Calculated properties

Rb2FePu3O12 (C2/m)
functional: r2SCAN+U
E_above_hull: 101 meV/atom
ρ_calc: 6.17 g/cm^3

CrNbO4 (C2/m), at 600 kelvin
functional: r2SCAN+U
50% quantile of the κL-weighted phonon frequency distribution: 82 cm⁻¹
90% quantile of the κL-weighted phonon frequency distribution: 298 cm⁻¹

CsTl2LaCl6 (R3)
functional: r2SCAN+rVV10 shifted to the HSE06 gap
photon energy at which the direct absorption coefficient reaches 1 μm⁻¹: 5.39 eV
calculated blueshift of the absorption onset from the bandgap: 0.26 eV
photon energy at which the direct absorption coefficient reaches 10 μm⁻¹: 5.62 eV
coefficient of direct absorption for 589 nm light: 0.00 per μm
ideal solar conversion efficiency of a 0.5 micron thick PV cell without phonon-assisted absorption: 0.0 %

Eu3TiO6 (Cmc21)
functional: r2SCAN
plasma frequency: 0.32 eV
square root of the mean-square Fermi velocity: 0.22 ×10⁵ m/s
bulk resistivity × electron mean free path: 119 ×10⁻¹⁶ Ω m²
ωp,min: 0.16 eV
maximum Drude plasma frequency: 0.41 eV
product of resistivity and electron mean free path along the most favourable axis: 69.2 ×10⁻¹⁶ Ω m²

TiRuPdPt (Pmmm)
functional: MACE-MPA-0 (machine-learned potential)
remark: without LO-TO splitting
maximum zone-center phonon frequency (no LO-TO splitting): 207 cm⁻¹

CaMg4Pd5 (P4/mmm)
functional: r2SCAN
ρλ figure of merit along the worst transport axis: 16.9 ×10⁻¹⁶ Ω m²

orthorhombic perovskite CaZrS3, Ni_{Zr} defect
functional: r2SCAN with HSE06 band edges
remark: further charges may be stable
zero-phonon line energy E_ZPL for capture of an electron by the defect with charge -1: 1.47 eV
Franck-Condon shift dFC for capture of an electron by a center of charge -1: 0.43 eV
average phonon energy for electron capture in charge state -1: 36 meV
lower bound on the Huang–Rhys factor S for electron capture in charge state -1: 12.0
configuration-coordinate crossing-point barrier for electron capture by the -1 charge state: 0.62 eV
emission peak energy for radiative electron capture in charge state -1: 1.04 eV

CaSc3Ru2 (P4/mmm)
functional: r2SCAN
imaginary part of the interband dielectric function at 3 eV: 9.8
imaginary part of the interband dielectric function at 5 eV: 8.7